* Bi2AlMn4Sb2 (P42/m): r2SCAN V/N 22.6 Å3/atom
* RhMg2LaBa (P4/mmm): r2SCAN zz component of the Ba electric-field-gradient tensor in its principal axis system -2.39 ×10²¹ V/m², EFG asymmetry (Ba) 0.00, unsigned quadrupole coupling constant (QCC) of Ba 13.6 MHz, highest nuclear quadrupole resonance frequency of barium 6.82 MHz, zz component of the La electric-field-gradient tensor in its principal axis system -5.96 ×10²¹ V/m², EFG asymmetry (La) 0.00
* Mn5V3Ti4 (Amm2): r2SCAN V/N 14.2 Å3/atom
* MgS0.875Se0.125/In0.75Al0.25P on Ge(110): HSE06 + SOC (remark: this method failed a lab check: barrier for electrons) conduction band step from MgS0.875Se0.125 to In0.75Al0.25P -0.396 eV
* Cu3P2O8 (P-1), calculated at 300 K: r2SCAN lattice heat conductivity 5.5 W/m-K, isotope-pure lattice thermal conductivity (LTC) 5.6 W/m-K, phonon thermal conductivity for a grain size of 100 nm 4.0 W/m-K, thermal diffusivity of the lattice 2.2 mm²/s, volumetric heat capacity at constant volume 2.56 MJ/(m³ K), specific-heat-weighted anharmonic phonon linewidth in percent of frequency 2.0
* Ga2Fe3Si3 (P-1): r2SCAN elastic constant C11 317 GPa, elastic constant C12 85.4 GPa, elastic constant C13 62.9 GPa, elastic constant C22 281 GPa, elastic constant C23 94.1 GPa, elastic constant C33 319 GPa
* Sn (100) on a PbWO4 (001) (scheelite structure) substrate: r²SCAN+rVV10 (remark: this method failed a lab check: a work of adhesion's change between two substrates) reversible work per unit area to separate the interface into two free surfaces 0.37 J/m2, work of adhesion (lesser of the work of separation and twice the metal surface energy) 0.37 J/m2, contact angle 113 deg
* Zr4SrBa3O12 (P42/nmc): r2SCAN (remark: without LO-TO splitting) highest Γ-point phonon frequency 795 cm⁻¹
* LiY2O3H (Immm): r2SCAN lowest ω_opt(Γ) (< 0 if imaginary) 116.4 cm⁻¹
* Al5Mg5Sr2 (Pmmm): r2SCAN optical absorption per unit volume of a small spherical particle in water between 400 and 700 nm 12 μm²/μm³, optical absorption per unit volume of a small spherical particle in water between 700 and 1350 nm 4.5 μm²/μm³
* Nb3CaO8 (Cm): r2SCAN average vibrational frequency of the calcium atoms 259 cm⁻¹, average vibrational frequency of the niobium atoms 241 cm⁻¹, average vibrational frequency of the oxygen atoms 400 cm⁻¹
* VMg3N2Se2 (P21/m): r²SCAN+rVV10 density 4.17 g/cm³, energy above the convex hull of competing phases 142 meV/atom, atomisation energy per atom 4.40 eV atom⁻¹, DOS at EF 0.17 per eV per atom